Task: estimate the r2SCAN result for tetragonal Ni2CuAl (space group No. 139).
Answer: cell volume V (Z = 2) 90.00 Å³

Q: What does r2SCAN+rVV10 give for orthorhombic La3PSe2 (space group No. 71)?
A: The volume of the unit cell is 335.3 Å³, the number of formula units Z is 2 and the volume per atom is 27.94 Å³.

Q: What does PBEsol give for hexagonal MoN2 (space group No. 187)?
A: The unit-cell volume (Z = 1) is 27.92 Å³.

Task: estimate the PBEsol result for K2Hg2AsSb (space group P-6m2).
Answer: unit cell volume (6 atoms) 191.0 Å³

Q: What does GFN1-xTB (tight binding) give for trigonal GaAl2PAs2 (space group No. 156)?
A: The cell volume V is 133.0 Å³ and the number of atoms in the cell is 6.

Task: estimate the r2SCAN+rVV10 result for enargite-type Cu3PSe4.
Answer: unit cell volume (16 atoms) 321.8 Å³

Q: What does HISS give for CaCu2SiSe4 (space group I-42m)?
A: The volume of the conventional unit cell is 373.0 Å³ and the number of formula units Z is 2.

Task: estimate the rSCAN result for vacancy-ordered double perovskite Cs2TeBr6 (space group No. 225).
Answer: volume of the unit cell (36 atoms) 1347 Å³ and volume per atom 37.43 Å³

Task: estimate the SevenNet-0 (machine-learned potential) result for orthorhombic TaAg2 (space group No. 63).
Answer: volume of the conventional unit cell (Z = 4) 215.4 Å³ and volume per atom 17.95 Å³

Q: What does r2SCAN give for tetragonal Cu3Te2 (space group No. 99)?
A: The cell volume (5 atoms) is 98.00 Å³.

Q: What does GFN1-xTB (tight binding) give for cubic InN?
A: The conventional cell volume (8 atoms) is 139.3 Å³.

Q: What does LDA give for tetragonal Cu2S (space group No. 96)?
A: The unit cell volume (Z = 4) is 165.4 Å³.

Q: What does MACE-MPA-0 (machine-learned potential) give for MnRhZn6 (space group Fm-3m)?
A: The unit-cell volume (32 atoms) is 448.6 Å³.

Q: What does PBEsol give for monoclinic PbCd3S2Se2 (space group No. 8)?
A: The unit cell volume is 456.3 Å³, the number of formula units Z is 2 and the volume per atom is 28.52 Å³.

Task: estimate the N12 result for tetragonal PdCuIn4 (space group No. 123).
Answer: volume of the conventional unit cell (Z = 1) 127.5 Å³

Q: What does WC give for Zr2InC MAX phase?
A: The volume of the unit cell is 144.5 Å³, the number of atoms in the cell is 8 and the volume per atom is 18.06 Å³.

Q: What does vdW-DF-cx give for orthorhombic AsP (space group No. 62)?
A: The unit cell volume is 161.6 Å³ and the number of formula units Z is 4.

Task: estimate the r2SCAN result for tetragonal Zn3Sn (space group No. 139).
Answer: cell volume 141.3 Å³ and number of formula units Z 2

Q: What does PBEsol give for hexagonal Hf3Si3N8 (space group No. 174)?
A: The unit-cell volume (14 atoms) is 187.2 Å³.

Q: What does PBEsol give for D022 TiAl3 (space group I4/mmm)?
A: The unit-cell volume is 124.6 Å³, the number of formula units Z is 2 and the volume per atom is 15.57 Å³.

Q: What does PET-OMAD-S (machine-learned potential) give for Ag3InGa2Se6 (space group C2/m)?
A: The cell volume (Z = 2) is 488.1 Å³ and the volume per atom is 20.34 Å³.

Task: estimate the r2SCAN+U result for Sr2Fe(CO3)F5 (space group P21/c).
Answer: volume of the conventional unit cell 644.6 Å³ and number of formula units Z 4

Q: What does HSE06+D3 give for SiAs4S7 (space group P-3m1)?
A: The unit-cell volume (12 atoms) is 225.1 Å³.

Task: estimate the r2SCAN result for monoclinic Ca2Au2O3 (space group No. 12).
Answer: unit-cell volume (28 atoms) 513.5 Å³